Task: estimate the r2SCAN+rVV10 result for WMo2Se4S2 (P3m1).
Answer: volume 20.4 Å³/atom

Q: What does LAK give for Mg<sub>2</sub>ZnO<sub>3</sub> (P4<sub>2</sub>/mmc, No. 131) (remark: doubtful: it includes the strain energy of another functional's geometry)?
A: The formation energy is -2.48 eV/atom.